Simulation summary

AgIrY4 (F-43m) / DFT (r2SCAN) / electron count per formula unit in the interstitial region: 0.20